BaTb2Mn2O7 [C2/m, No. 12] by HSE (remark: 4f levels left out) -> calculated gap of one spin 4.70 eV